Computed values

Crystal & Space group & Case & Functional & Isomer shift against NpAl2 (Np) [mm/s] \\
\hline
trigonal NaMnNpBr6 & P-31c & 237Np Mössbauer spectrum & r2SCAN & 28 \\
rhombohedral Pa4NpO10 & R-3m & 237Np Mössbauer spectrum & r2SCAN & 25 \\